Calculations on Np3PaCs2O12 (P-1, triclinic) with r²SCAN yield a magnetization of 0.066 T. Calculations on amorphous Zr45Si29Ti20Mo6 with r²SCAN (remark: a learned potential made the glass) yield a specific electrical resistance at 300 K (Kubo-Greenwood) of 201 micro-ohm cm. With r²SCAN, we obtain for Cu3TlSe2 (C2/m, monoclinic) an average Tl Bader charge of 0.57 e, an average Cu Bader charge of 0.31 e and an average Se Bader charge of -0.75 e. Calculations on Co3FeHf4 (I4/mmm, tetragonal) with r²SCAN yield a mean imaginary dielectric constant ε₂ due to interband transitions at wavelengths of 800 to 2500 nm of 15. Calculations on AlAu8Sc2 (Immm, orthorhombic) with r²SCAN yield a calculated fundamental gap including spin–orbit effects of 0.00 eV. Calculations on Ca5As2O2 (Ima2) with r²SCAN yield a volumetric mass density of 3.19 g/cm^3 and a cohesion energy of 4.60 eV/atom. With DD-RSH-CAM, we obtain for Br_S in Pt2RbS3 (R-3m, rhombohedral) a donor level (1+/0) above Ev of 1.41 eV, a donor level (1+/0) below Ec of 1.18 eV, an acceptor level (0/1−) above Ev of 2.13 eV and an acceptor level (0/1−) below Ec of 0.46 eV. With r²SCAN, we obtain for AlNi2 (C2/m, monoclinic) a nickel 3d occupation number per atom of 8.9, a normalized first moment of the occupied Ni 3d projected density of states about EF of -2.06 eV, an aluminum 3p occupation number per atom of 2.4 and a normalized first moment of the occupied Al 3p projected density of states about EF of -4.33 eV.